Calculations on trigonal BiB2O4F (P3_2) with r²SCAN yield a B–F nearest-neighbor distance of 1.44 angstrom, a B–O nearest-neighbor distance of 1.45 angstrom and a Bi–O nearest-neighbor distance of 2.19 angstrom.
Calculations on monoclinic lithium copper fluoride (LiCuF4) (C2/m) with r²SCAN yield a Cu–F nearest-neighbor distance of 1.76 angstrom and a Li–F nearest-neighbor distance of 1.99 angstrom.
Calculations on KZr2Se6 (Immm) with r2SCAN+rVV10 yield a first-neighbor distance r(Se–Se) of 2.65 angstrom, a Zr–Se nearest-neighbor distance of 2.73 angstrom and a K–Se nearest-neighbor distance of 3.36 angstrom.
Calculations on tetragonal Pt4La2As3P (P-4m2) with r²SCAN yield a Pt–As nearest-neighbor distance of 2.47 angstrom, a Pt–P nearest-neighbor distance of 2.47 angstrom and a La–As nearest-neighbor distance of 3.28 angstrom.
With r²SCAN, we obtain for BaCo4Sn6 (I-42m) a Co–Sn nearest-neighbor distance of 2.53 angstrom and a Ba–Sn nearest-neighbor distance of 3.36 angstrom.
Calculations on Hg2Mo2TeO9 (P21/c) with r²SCAN yield a Mo–O nearest-neighbor distance of 1.70 angstrom, a Te–O nearest-neighbor distance of 1.88 angstrom and a Hg–O nearest-neighbor distance of 2.16 angstrom.
Calculations on orthorhombic tantalum vanadium tungsten sulfide (TaVW2S8) (Pmm2) with r2SCAN+rVV10 yield a V–S nearest-neighbor distance of 2.36 angstrom, a W–S nearest-neighbor distance of 2.39 angstrom and a Ta–S nearest-neighbor distance of 2.43 angstrom.
With r²SCAN, we obtain for D022 hafnium trialuminide (I4/mmm) a first-neighbor distance r(Al–Al) of 2.77 angstrom and a Hf–Al nearest-neighbor distance of 2.77 angstrom.
With r²SCAN, we obtain for ZrMnFeP2 (I-4m2) a Fe–P nearest-neighbor distance of 2.18 angstrom, a Mn–P nearest-neighbor distance of 2.18 angstrom and a Zr–P nearest-neighbor distance of 2.92 angstrom.
Calculations on monoclinic silver bismuth oxide (AgBi3O6) (P2/m) with r²SCAN yield an Ag–O nearest-neighbor distance of 2.00 angstrom and a Bi–O nearest-neighbor distance of 2.23 angstrom.
With r²SCAN, we obtain for orthorhombic YVPt2Sn2 intermetallic (Pmn2_1) a V–Pt nearest-neighbor distance of 2.46 angstrom, a Pt–Sn nearest-neighbor distance of 2.62 angstrom and an Y–Pt nearest-neighbor distance of 2.83 angstrom.
Calculations on cubic potassium sodium molybdenum fluoride (K2NaMoF6) (Fm-3m) with r2SCAN+U yield a Mo–F nearest-neighbor distance of 2.05 angstrom, a Na–F nearest-neighbor distance of 2.20 angstrom and a K–F nearest-neighbor distance of 3.01 angstrom.
Calculations on trigonal calcium tin oxide (Ca9Sn3O2) (P-3m1) with r²SCAN yield a Ca–O nearest-neighbor distance of 2.39 angstrom and a Ca–Sn nearest-neighbor distance of 3.44 angstrom.
With r2SCAN+rVV10, we obtain for trigonal cesium strontium lead bromide (Cs3Sr2PbBr9) (P-3m1) a Pb–Br nearest-neighbor distance of 2.95 angstrom, a Sr–Br nearest-neighbor distance of 2.95 angstrom and a Cs–Br nearest-neighbor distance of 4.13 angstrom.
With r²SCAN, we obtain for hexagonal Pd2La2GeAs (P-6m2) a Pd–As nearest-neighbor distance of 2.52 angstrom, a Pd–Ge nearest-neighbor distance of 2.52 angstrom and a La–Pd nearest-neighbor distance of 3.26 angstrom.
Calculations on tetragonal Ti4RuZn3 intermetallic (P4/mmm) with r²SCAN yield a Ti–Ru nearest-neighbor distance of 2.66 angstrom and a Ti–Zn nearest-neighbor distance of 2.70 angstrom.